{"compound": "cubic distrontium silicide", "space_group": "Fm-3m", "system": "+0.8% isotropic strain within the (001) plane", "method": "DFT (PBEsol)", "E_strained − E_unstrained [meV per atom]": 0.753, "average in-plane stress (tensile positive) [GPa]": 0.600}
{"compound": "PtCoO2", "space_group": "R-3m", "system": "-3% uniaxial strain along [1-100], other dimensions held", "method": "MACE-MPA-0 (machine-learned potential)", "E_strained − E_unstrained [meV per atom]": 7.917, "uniaxial stress (tension positive) [GPa]": -8.591}
{"compound": "cubic Rb2LiAsF6", "space_group": "Fm-3m", "system": "-1.2% [001] uniaxial strain", "method": "PET-OMat-S+D3(BJ) (machine-learned potential)", "E_strained − E_unstrained [meV per atom]": 0.202, "uniaxial stress (tension positive) [GPa]": -0.363}
{"compound": "Mg2TiO4", "space_group": "Imma", "system": "-1.6% biaxial strain in the (010) plane", "method": "DFT (PBEsol)", "E_strained − E_unstrained [meV per atom]": 5.080, "average in-plane stress (tensile positive) [GPa]": -4.518}